DFT results

6H-Ba3NiRu2O9, at 600 K by r2SCAN+U → phonon frequency below which 50% of the heat is carried for a grain size of 100 nm 65 cm-1, phonon frequency below which 90% of the heat is carried for a grain size of 100 nm 227 cm-1
monoclinic Ca2Bi2O2S3 (space group C2/m, #12), at 300 K by DFT (r2SCAN) → phonon frequency below which 50% of the heat is carried for a grain size of 100 nm 58 cm-1, phonon frequency below which 90% of the heat is carried for a grain size of 100 nm 223 cm-1
orthorhombic Na2UO4 (space group Pbam, #55), at 300 K by DFT (r2SCAN) → phonon frequency below which 50% of the heat is carried for a grain size of 100 nm 98 cm-1, phonon frequency below which 90% of the heat is carried for a grain size of 100 nm 434 cm-1
YInSe3 (space group R3m), at 600 K by r2SCAN+rVV10 → phonon frequency below which 50% of the heat is carried for a grain size of 100 nm 49 cm-1, phonon frequency below which 90% of the heat is carried for a grain size of 100 nm 81 cm-1
orthorhombic K2O2 (space group Cmce, #64), at 300 K by DFT (r2SCAN) → phonon frequency below which 50% of the heat is carried for a grain size of 100 nm 69 cm-1, phonon frequency below which 90% of the heat is carried for a grain size of 100 nm 168 cm-1
monoclinic CsUO3F (space group P21/m, #11), at 300 K by DFT (r2SCAN) → phonon frequency below which 50% of the heat is carried for a grain size of 100 nm 53 cm-1, phonon frequency below which 90% of the heat is carried for a grain size of 100 nm 503 cm-1
orthorhombic BaCaMgSb2 (space group Cmc21, #36), at 600 K by r2SCAN+rVV10 → phonon frequency below which 50% of the heat is carried for a grain size of 100 nm 48 cm-1, phonon frequency below which 90% of the heat is carried for a grain size of 100 nm 101 cm-1
monoclinic Cd2Si2AsP3 (space group C2, #5), at 600 K by DFT (r2SCAN) → phonon frequency below which 50% of the heat is carried for a grain size of 100 nm 48 cm-1, phonon frequency below which 90% of the heat is carried for a grain size of 100 nm 171 cm-1